## chalcopyrite CuGaSe2 (I-42d)
vdW-DF-cx results
cell volume (16 atoms): 349.4 Å³

## TiNi₅ intermetallic (F-43m, #216)
HSE06 results
cell volume: 273.0 Å³
number of formula units Z: 4

## Hf₆NiGa₂ intermetallic (P-62m, #189)
r2SCAN results
cell volume (9 atoms): 172.5 Å³

## cobalt iron protactinium oxide CoFe₂PaO₆ (Pc, #7)
r²SCAN+U results
cell volume (20 atoms): 224.6 Å³

## AgF2 (P21/c)
PET-OMat-S (machine-learned potential) results
cell volume (6 atoms): 95.59 Å³
volume per atom: 15.93 Å³

## CrB-type YSi
r2SCAN results
cell volume (8 atoms): 173.9 Å³

## ReFe₅Ni intermetallic (R3m, #160)
PBEsol results
cell volume (hexagonal axes): 238.2 Å³
number of formula units Z: 3
volume per atom: 11.34 Å³

## AgCuPdBi (F-43m)
r2SCAN results
cell volume: 288.1 Å³
number of formula units Z: 4